Simulation summary

Compound  Space group  Method  Result
Cl12 K2 Pb5  C2/m  r²SCAN+rVV10  cell volume V (38 atoms) 1140 Å³
Ge1 Te4 Zn2  C2  DFT (r2SCAN)  cell volume V (Z = 2) 424.3 Å³; volume per atom 30.31 Å³
Ca1 Cu1 Ho1 S1 Se2  Cmcm  DFT (r2SCAN)  cell volume V 524.2 Å³; number of formula units Z 4
Ca2 Cl2 Cu3 O4  I4/mmm  DFT (r2SCAN)  cell volume V 347.8 Å³; number of formula units Z 2; volume per atom 15.81 Å³
Al1 Ga2 In3 Sb6  P3m1  PET-MAD-S 1.6 (machine-learned potential)  cell volume V 384.2 Å³; number of atoms in the cell 12
Cu2 Rb1 S4 V1  Ama2  B3LYP  cell volume V 812.2 Å³; number of formula units Z 4
Hf2 N1 Ti1  Immm  r²SCAN+SOC  cell volume V (8 atoms) 129.6 Å³
O8 Sn3 Ti1  C222  DFT (PBEsol)  cell volume V (Z = 2) 317.8 Å³; volume per atom 13.24 Å³
Li3 P1 S3 Se1  Ama2  DFT (PBE)  cell volume V 662.5 Å³; number of atoms in the cell 32
Ca4 Li4 S5 Si2  P-3m1  DFT (r2SCAN)  cell volume V (15 atoms) 300.5 Å³
Mo2 Se3 Te1  P3m1  PBE+D3(BJ)  cell volume V 249.1 Å³; number of formula units Z 2
Ni2 V3  Fmmm  SOGGA  cell volume V (Z = 4) 233.5 Å³
PtIr2CoSi4  Pm  DFT (PBEsol)  cell volume V 109.5 Å³; number of atoms in the cell 8; volume per atom 13.69 Å³
Ga3 In2 N5  R3m  DFT-LDA  cell volume V (hexagonal axes) 384.2 Å³; number of formula units Z 3
MnVO3  R-3  DFT (r2SCAN)  cell volume V (hexagonal axes, Z = 6) 311.1 Å³
Bi5 Ga3  I4/mmm  r²SCAN+rVV10  cell volume V (Z = 2) 447.5 Å³; volume per atom 27.97 Å³
Cl4 K3 Rb1  Pm-3m  r²SCAN+rVV10  cell volume V 253.1 Å³; number of formula units Z 1
C2 Fe3 Ho1  P6/mmm  PET-OMat-S (machine-learned potential)  cell volume V 61.34 Å³; number of formula units Z 1; volume per atom 10.22 Å³
Cd3 Se1 Te2  P31m  DFT (r2SCAN)  cell volume V (12 atoms) 396.9 Å³; volume per atom 33.08 Å³
Au1 Ga1 Se4 Tl2  I4/mcm  r²SCAN+rVV10  cell volume V 842.6 Å³; number of atoms in the cell 32
AgTe3  Im-3m  r²SCAN+rVV10  cell volume V (Z = 2) 224.2 Å³
Th2S3-type dititanium trioxide  Pnma  r²SCAN+U  cell volume V (20 atoms) 187.6 Å³
In2Ti4N5  P-3m1  DFT (r2SCAN)  cell volume V (11 atoms) 136.8 Å³; volume per atom 12.44 Å³
Ba2Ti2Si2O  I4/mmm  DFT (r2SCAN)  cell volume V (14 atoms) 364.3 Å³; volume per atom 26.02 Å³